DFT results

DFT-r2SCAN run on tetragonal WRh9Ga2 [P4/mmm, tetragonal] finished: states at the Fermi level = 0.91 per eV per atom
r2SCAN+rVV10 run on monoclinic Rb2Pb3Br8 [C2/m, monoclinic] finished: energy above hull = 57 meV/atom, cohesive energy = 3.07 eV/atom, density = 4.51 g/cm³, formation energy with spin-orbit coupling = -1.252 eV/atom
DFT-r2SCAN run on monoclinic KHC3O2 [P21/c, monoclinic], evaluated at temperature T = 300 K finished: frequency below which heat is carried in 100 nm grains (50%) = 47 cm-1, frequency below which heat is carried in 100 nm grains (90%) = 108 cm-1
DFT-r2SCAN run on tetragonal Na2Li(NH2)3 [P42/m, tetragonal] finished: bulk over shear modulus = 1.71, longitudinal sound speed = 5.62 km/s, transverse sound speed = 3.23 km/s, mean sound speed = 3.58 km/s, Debye temperature = 519 K, minimum lattice thermal conductivity = 1.6 W/(m K)